Simulation summary

Within the study of a defect in HSE06 (with r2SCAN's lattice and size correction), Hf substituting for Al (Hf_Al) in AlGa3P4 [No. 215] is found to have a donor ionisation energy E_C − E_D calculated with HSE06 of 0.59 eV, a HSE06 defect acceptor level above the VBM of 2.26 eV and a HSE06-calculated depth ΔE of the deepest defect level from the closer of E_c and E_v of 0.59 eV.
PtGeF6 [No. 12] was studied in r2SCAN+rVV10, where its m_dh* equals 18 m_e, its VB effective density of states at room temperature equals 1.9e+21 cm⁻³ and its energy separation ΔE to the next valence band equals 0.24 eV.
Within r2SCAN+rVV10, C8H10Br2N6Zn [P-1] is found to have an energy above the convex hull of 152 meV/atom, an E_coh of 4.59 eV per atom and a ρ_calc of 2.20 g/cm3.
Within r2SCAN, Au2ScCa [No. 123] is found to have a ρλ along the worst axis of 11.5 ×10⁻¹⁶ Ω m².
Holes in PbCa3H2 [No. 63] was studied in HSE06+SOC, where its thermopower S with 1e+18 carriers/cm³ at 900 K equals -107 μV K⁻¹, its thermopower S with 1e+19 carriers/cm³ at 900 K equals 1 μV K⁻¹, its thermopower S with 1e+20 carriers/cm³ at 900 K equals 204 μV K⁻¹ and its thermopower S with 1e+21 carriers/cm³ at 900 K equals 112 μV K⁻¹.
TiNa4S4 [No. 114] was studied in r2SCAN, where its energy above the convex hull equals 15 meV/atom, its E_coh equals 3.76 eV per atom and its ρ_calc equals 2.16 g/cm3.
Within HSE06, In2MnF5 [No. 60] is found to have a size of the largest magnetic moment inside any manganese atomic sphere of 4.27 μB.
Within r2SCAN+rVV10, GeSbS [No. 12] is found to have an absorption cross section per unit volume of a small sphere in water from 400 to 700 nm of 17 μm²/μm³ and an absorption cross section per unit volume of a small sphere in water from 700 to 1350 nm of 3.5 μm²/μm³.
Within HSE06 with spin-orbit coupling where it matters, averaged at 300 K, over all directions, MgCu2SiTe4 [No. 7] (carriers: holes) is found to have an average effective mass of holes with the HSE06 hybrid functional of 0.45 m_e.
Within r2SCAN, Mo2B on α-Ga2O3(11-20) is found to have an energy per unit interface area of 1.75 J/m2.
Sr5Si2N6 [C2/m] was studied in r2SCAN, where its hole effective mass along the b axis equals 1.6 m_e, its hole mass 28° off [101] equals 1.8 m_e and its hole mass 7° off [10−1] equals 4.7 m_e.
Within HSE06, interstitial Cl (Cl_i) in amorphous Al3NO3 (remark: this method failed its lab check in oxides; a learned potential made the glass; the carrier often lies away from the defect) is found to have a site-to-site spread (1σ) of the (+1/-1) transition level above the valence band maximum of 0.58 eV.